First-principles data

SrRuRhB2 [I-4m2, tetragonal]
functional: r2SCAN
imaginary part of the dielectric constant due to interband transitions at 3 eV: 8.4
imaginary part of the dielectric constant due to interband transitions at 5 eV: 8.0

TiIr6Zn5 [Cmmm, orthorhombic]
functional: r2SCAN
imaginary part of the dielectric constant due to interband transitions at 3 eV: 19
imaginary part of the dielectric constant due to interband transitions at 5 eV: 7.1

MgZrTi2C [P4/mmm, tetragonal]
functional: r2SCAN
imaginary part of the dielectric constant due to interband transitions at 0.5 eV: 33
imaginary part of the dielectric constant due to interband transitions at 0.75 eV: 23
imaginary part of the dielectric constant due to interband transitions at 1 eV: 28
imaginary part of the dielectric constant due to interband transitions at 1.25 eV: 23
imaginary part of the dielectric constant due to interband transitions at 1.5 eV: 22
imaginary part of the dielectric constant due to interband transitions at 2 eV: 20

TaMnRuAl [P4mm, tetragonal]
functional: r2SCAN
imaginary part of the dielectric constant due to interband transitions at 3 eV: 18
imaginary part of the dielectric constant due to interband transitions at 5 eV: 13

ordered RhGe0.5Si0.5 [P21/m, monoclinic]
functional: r2SCAN
imaginary part of the dielectric constant due to interband transitions at 0.5 eV: 28
imaginary part of the dielectric constant due to interband transitions at 0.75 eV: 10
imaginary part of the dielectric constant due to interband transitions at 1 eV: 7.6
imaginary part of the dielectric constant due to interband transitions at 1.25 eV: 8.7
imaginary part of the dielectric constant due to interband transitions at 1.5 eV: 9.6
imaginary part of the dielectric constant due to interband transitions at 2 eV: 16

TmNiIn [P-62m]
functional: r2SCAN
imaginary part of the dielectric constant due to interband transitions at 3 eV: 15
imaginary part of the dielectric constant due to interband transitions at 5 eV: 6.5

Y2GaSn [P21/m, monoclinic]
functional: r2SCAN
imaginary part of the dielectric constant due to interband transitions at 0.5 eV: 25
imaginary part of the dielectric constant due to interband transitions at 0.75 eV: 23
imaginary part of the dielectric constant due to interband transitions at 1 eV: 18
imaginary part of the dielectric constant due to interband transitions at 1.25 eV: 13
imaginary part of the dielectric constant due to interband transitions at 1.5 eV: 13
imaginary part of the dielectric constant due to interband transitions at 2 eV: 13

MgPt9In2 [P4/mmm, tetragonal]
functional: r2SCAN
imaginary part of the dielectric constant due to interband transitions at 3 eV: 13
imaginary part of the dielectric constant due to interband transitions at 5 eV: 6.4

ZrAgAl [Pnma, orthorhombic]
functional: r2SCAN
imaginary part of the dielectric constant due to interband transitions at 0.5 eV: 60
imaginary part of the dielectric constant due to interband transitions at 0.75 eV: 55
imaginary part of the dielectric constant due to interband transitions at 1 eV: 45
imaginary part of the dielectric constant due to interband transitions at 1.25 eV: 39
imaginary part of the dielectric constant due to interband transitions at 1.5 eV: 27
imaginary part of the dielectric constant due to interband transitions at 2 eV: 18

Y2Ir3CuP4 [P-4m2, tetragonal]
functional: r2SCAN
imaginary part of the dielectric constant due to interband transitions at 3 eV: 11
imaginary part of the dielectric constant due to interband transitions at 5 eV: 8.6

BaSr5Mg6 [Cmmm, orthorhombic]
functional: r2SCAN
imaginary part of the dielectric constant due to interband transitions at 0.5 eV: 67
imaginary part of the dielectric constant due to interband transitions at 0.75 eV: 27
imaginary part of the dielectric constant due to interband transitions at 1 eV: 13
imaginary part of the dielectric constant due to interband transitions at 1.25 eV: 8.5
imaginary part of the dielectric constant due to interband transitions at 1.5 eV: 9.0
imaginary part of the dielectric constant due to interband transitions at 2 eV: 12

Co5Al [Cmmm, orthorhombic]
functional: r2SCAN
imaginary part of the dielectric constant due to interband transitions at 0.5 eV: 73
imaginary part of the dielectric constant due to interband transitions at 0.75 eV: 52
imaginary part of the dielectric constant due to interband transitions at 1 eV: 37
imaginary part of the dielectric constant due to interband transitions at 1.25 eV: 28
imaginary part of the dielectric constant due to interband transitions at 1.5 eV: 25
imaginary part of the dielectric constant due to interband transitions at 2 eV: 20

MnPtZn2 [I4/mmm, tetragonal]
functional: r2SCAN
imaginary part of the dielectric constant due to interband transitions at 0.5 eV: 35
imaginary part of the dielectric constant due to interband transitions at 0.75 eV: 24
imaginary part of the dielectric constant due to interband transitions at 1 eV: 18
imaginary part of the dielectric constant due to interband transitions at 1.25 eV: 23
imaginary part of the dielectric constant due to interband transitions at 1.5 eV: 29
imaginary part of the dielectric constant due to interband transitions at 2 eV: 27

La2Ir2Al [Immm, orthorhombic]
functional: r2SCAN
imaginary part of the dielectric constant due to interband transitions at 3 eV: 19
imaginary part of the dielectric constant due to interband transitions at 5 eV: 8.5

NiPdPt2 [P4/mmm, tetragonal]
functional: r2SCAN
imaginary part of the dielectric constant due to interband transitions at 3 eV: 11
imaginary part of the dielectric constant due to interband transitions at 5 eV: 4.8

Sr2RhPt3Ga4 [P-4m2, tetragonal]
functional: r2SCAN
imaginary part of the dielectric constant due to interband transitions at 3 eV: 8.1
imaginary part of the dielectric constant due to interband transitions at 5 eV: 4.8